Calculated properties

At the r2SCAN+D3(BJ) level, OF2 (oxygen difluoride) (Pnma, #62) shows a shortest distance from O to another atom of 1.416 Å.